{"compound": "Ag7PSe6 argyrodite", "method": "r2SCAN", "field gradient Vzz (P) [×10²¹ V/m²]": 0.79, "field gradient's asymmetry (P)": 0.00}